We ran r2SCAN+rVV10 on Y6VBi2 in P-62m and found that its magnetic moment is 0.0 μB/atom. When C15 ScCo₂ is calculated with r2SCAN0 (remark: in its own antiferromagnetic order), the magnetic moment is 0.0 μB/atom. When Nb₄Cr₃Cu₃ in Cm, monoclinic is calculated with r2SCAN, the magnetic moment is 0.0 μB/atom. When Fe4Ga3Ge in R3 is calculated with optPBE-vdW, the magnetic moment is 0.8 μB/atom. When Er₂Al₃N₅ in Pca2₁, orthorhombic is calculated with r2SCAN (remark: 4f moments left out), the magnetic moment is 0.0 μB/atom. When Ta₄Nb₂C₅ in C2/m, monoclinic is calculated with PBEsol, the magnetic moment is 0.0 μB/atom. We ran r2SCAN on Ag₂In₃ in P-3m1, trigonal and found that its magnetic moment is 0.0 μB/atom. When KIr₂F₁₁ in I4/mcm, tetragonal is calculated with r2SCAN, the magnetic moment is 0.0 μB/atom. When NaSnAs in P63mc is calculated with r2SCAN, the magnetic moment is 0.0 μB/atom. We ran r2SCAN on VW₄ in I4/mmm, tetragonal and found that its magnetic moment is 0.0 μB/atom. When Mg₃Sc₄Ir in P4/mmm, tetragonal is calculated with BEEF-vdW (remark: doubtful), the magnetic moment is 0.1 μB/atom. We ran HSE06 on Cr₄SiN₃ in P6₃/mmc, hexagonal (fixed Cr₄AlN₃ cell) and found that its magnetic moment is 1.4 μB/atom.